Computed values

| crystal | space group | functional | result |
|---|---|---|---|
| monoclinic Li3In(BO3)2 | P21/c | DFT-r2SCAN | 2p-projected electron count per O site in the occupied bands 5.0; O 2p-band center vs. VBM (occupied states) -2.51 eV |
| trigonal AgZnScF6 | P-31c | DFT-r2SCAN | 4d-projected electron count per Ag site in the occupied bands 10; Ag 4d-band center vs. VBM (occupied states) -0.54 eV; 3d-projected electron count per Zn site in the occupied bands 10; Zn 3d-band center vs. VBM (occupied states) -4.55 eV; 3d-projected electron count per Sc site in the occupied bands 1.0; Sc 3d-band center vs. VBM (occupied states) -4.81 eV |
| monoclinic Y8Ni2S | C2/m | DFT-r2SCAN | 4d-projected electron count per Y site in the occupied bands 2.1; centroid of the occupied Y 4d PDOS (EF = 0) -1.33 eV; 3d-projected electron count per Ni site in the occupied bands 8.9; centroid of the occupied Ni 3d PDOS (EF = 0) -1.98 eV; 3p-projected electron count per S site in the occupied bands 4.6; centroid of the occupied S 3p PDOS (EF = 0) -5.04 eV |
| NiPdSn4 | P4/mmm | DFT-r2SCAN | 5p-projected electron count per Sn site in the occupied bands 2.6; centroid of the occupied Sn 5p PDOS (EF = 0) -3.78 eV |
| BaBi2Al4O12 | I4/m | DFT-r2SCAN | 5p-projected electron count per Ba site in the occupied bands 5.9; Ba 5p-band center vs. VBM (occupied states) -10.60 eV; 6s-projected electron count per Bi site in the occupied bands 1.0; Bi 6s-band center vs. VBM (occupied states) -8.90 eV; 6p-projected electron count per Bi site in the occupied bands 1.1; Bi 6p-band center vs. VBM (occupied states) -4.15 eV |
| orthorhombic ScZr2NiCu2Ga3 | Amm2 | DFT-r2SCAN | 3d-projected electron count per Cu site in the occupied bands 9.6; centroid of the occupied Cu 3d PDOS (EF = 0) -3.55 eV; 4s-projected electron count per Ga site in the occupied bands 1.2; centroid of the occupied Ga 4s PDOS (EF = 0) -6.79 eV; 4p-projected electron count per Ga site in the occupied bands 2.6; centroid of the occupied Ga 4p PDOS (EF = 0) -2.87 eV |
| Sr(VO)2(AsO4)2 | P212121 | r2SCAN+U | 3d-projected electron count per V site in the occupied bands 2.9; V 3d-band center vs. VBM (occupied states) -3.27 eV; 4s-projected electron count per As site in the occupied bands 0.5; As 4s-band center vs. VBM (occupied states) -9.58 eV; 4p-projected electron count per As site in the occupied bands 1.2; As 4p-band center vs. VBM (occupied states) -5.90 eV |
| orthorhombic V3Sn | Cmcm | DFT-r2SCAN | 3d-projected electron count per V site in the occupied bands 4.0; centroid of the occupied V 3d PDOS (EF = 0) -1.59 eV; 5s-projected electron count per Sn site in the occupied bands 1.4; centroid of the occupied Sn 5s PDOS (EF = 0) -8.43 eV; 5p-projected electron count per Sn site in the occupied bands 3.3; centroid of the occupied Sn 5p PDOS (EF = 0) -3.35 eV |
| tetragonal Ir2MoIn | P4/mmm | DFT-r2SCAN | 5p-projected electron count per In site in the occupied bands 2.2; centroid of the occupied In 5p PDOS (EF = 0) -4.78 eV |
| Na4PbGe2Se6 | C2 | r2SCAN+rVV10 | 4p-projected electron count per Se site in the occupied bands 4.8; Se 4p-band center vs. VBM (occupied states) -2.03 eV |
| tetragonal AgGaAl2 | P4/mmm | DFT-r2SCAN | 4d-projected electron count per Ag site in the occupied bands 9.7; centroid of the occupied Ag 4d PDOS (EF = 0) -5.91 eV; 4s-projected electron count per Ga site in the occupied bands 1.2; centroid of the occupied Ga 4s PDOS (EF = 0) -5.37 eV; 4p-projected electron count per Ga site in the occupied bands 1.9; centroid of the occupied Ga 4p PDOS (EF = 0) -4.61 eV |
| tetragonal SrPdCuP2 | I-4m2 | DFT-r2SCAN | 4d-projected electron count per Pd site in the occupied bands 9.3; centroid of the occupied Pd 4d PDOS (EF = 0) -3.56 eV; 3d-projected electron count per Cu site in the occupied bands 9.7; centroid of the occupied Cu 3d PDOS (EF = 0) -3.27 eV; 3p-projected electron count per P site in the occupied bands 4.0; centroid of the occupied P 3p PDOS (EF = 0) -4.18 eV |
| orthorhombic Zr3Zn3Al | Imm2 | DFT-r2SCAN | 4d-projected electron count per Zr site in the occupied bands 3.4; centroid of the occupied Zr 4d PDOS (EF = 0) -1.58 eV; 3d-projected electron count per Zn site in the occupied bands 9.9; centroid of the occupied Zn 3d PDOS (EF = 0) -7.24 eV; 3p-projected electron count per Al site in the occupied bands 2.8; centroid of the occupied Al 3p PDOS (EF = 0) -2.69 eV |
| orthorhombic Ba3MgSn2 | Ibam | DFT-r2SCAN | 5p-projected electron count per Ba site in the occupied bands 6.0; Ba 5p-band center vs. VBM (occupied states) -14.13 eV; 5s-projected electron count per Sn site in the occupied bands 1.7; Sn 5s-band center vs. VBM (occupied states) -6.50 eV; 5p-projected electron count per Sn site in the occupied bands 4.4; Sn 5p-band center vs. VBM (occupied states) -1.05 eV |
| tetragonal Ba4Pd2O | I4/mmm | DFT-r2SCAN | 5p-projected electron count per Ba site in the occupied bands 5.9; centroid of the occupied Ba 5p PDOS (EF = 0) -14.15 eV; 4d-projected electron count per Pd site in the occupied bands 9.7; centroid of the occupied Pd 4d PDOS (EF = 0) -2.51 eV; 2p-projected electron count per O site in the occupied bands 5.3; centroid of the occupied O 2p PDOS (EF = 0) -3.64 eV |
| HfFeIrIn | F-43m | DFT-r2SCAN | 5s-projected electron count per In site in the occupied bands 1.1; centroid of the occupied In 5s PDOS (EF = 0) -6.93 eV; 5p-projected electron count per In site in the occupied bands 2.5; centroid of the occupied In 5p PDOS (EF = 0) -3.49 eV |
| Cs6SrI8 | R-3 | r2SCAN+rVV10 | 5p-projected electron count per Cs site in the occupied bands 6.0; Cs 5p-band center vs. VBM (occupied states) -7.14 eV; 5p-projected electron count per I site in the occupied bands 5.8; I 5p-band center vs. VBM (occupied states) -0.69 eV |
| triclinic C4H2Cl2O3 | P-1 | r2SCAN+rVV10 | 2p-projected electron count per C site in the occupied bands 2.2; C 2p-band center vs. VBM (occupied states) -5.49 eV; 1s-projected electron count per H site in the occupied bands 0.5; H 1s-band center vs. VBM (occupied states) -5.46 eV; 2p-projected electron count per O site in the occupied bands 4.5; O 2p-band center vs. VBM (occupied states) -3.50 eV |
| trigonal IrCuSn2 | P-3m1 | DFT-r2SCAN | 5d-projected electron count per Ir site in the occupied bands 8.2; centroid of the occupied Ir 5d PDOS (EF = 0) -2.78 eV; 3d-projected electron count per Cu site in the occupied bands 9.7; centroid of the occupied Cu 3d PDOS (EF = 0) -3.43 eV; 5s-projected electron count per Sn site in the occupied bands 1.5; centroid of the occupied Sn 5s PDOS (EF = 0) -7.49 eV |
| Y2Cu3Sn6 | I4mm | DFT-r2SCAN | 5p-projected electron count per Sn site in the occupied bands 2.8; centroid of the occupied Sn 5p PDOS (EF = 0) -3.08 eV |
| pyrite-type CuS2 | - | r2SCAN+rVV10 | 3d-projected electron count per Cu site in the occupied bands 9.6; centroid of the occupied Cu 3d PDOS (EF = 0) -2.79 eV; 3p-projected electron count per S site in the occupied bands 4.4; centroid of the occupied S 3p PDOS (EF = 0) -4.51 eV |
| monoclinic Ba3Zr2MoO9 | C2/m | r2SCAN+U | 2p-projected electron count per O site in the occupied bands 5.1; O 2p-band center vs. VBM (occupied states) -3.22 eV |
| tetragonal Gd2CoAl4Ge2 | I4/mmm | DFT-r2SCAN | 3p-projected electron count per Al site in the occupied bands 2.0; centroid of the occupied Al 3p PDOS (EF = 0) -3.91 eV; 4s-projected electron count per Ge site in the occupied bands 1.3; centroid of the occupied Ge 4s PDOS (EF = 0) -8.76 eV; 4p-projected electron count per Ge site in the occupied bands 2.9; centroid of the occupied Ge 4p PDOS (EF = 0) -2.89 eV |
| double half-Heusler Ti2FeNiSb2 | - | DFT-r2SCAN | 3d-projected electron count per Ti site in the occupied bands 2.9; Ti 3d-band center vs. VBM (occupied states) -1.57 eV; 3d-projected electron count per Fe site in the occupied bands 7.2; Fe 3d-band center vs. VBM (occupied states) -1.07 eV; 3d-projected electron count per Ni site in the occupied bands 8.9; Ni 3d-band center vs. VBM (occupied states) -2.30 eV |